First-principles data

With r2SCAN meta-GGA, we obtain for AgMg4Sr5 in P4/mmm an elastic constant (C11) of 32.6 GPa, an elastic constant (C12) of 16.3 GPa, an elastic constant (C13) of 17.8 GPa, an elastic constant (C33) of 28.7 GPa, an elastic constant (C44) of 16.1 GPa and an elastic constant (C66) of 18.0 GPa.
With r2SCAN+U, we obtain for TiOF in P2/m an elastic constant (C11) of 315 GPa, an elastic constant (C12) of 141 GPa, an elastic constant (C13) of 24.4 GPa, an elastic constant (C22) of 343 GPa, an elastic constant (C23) of 38.4 GPa and an elastic constant (C33) of 522 GPa.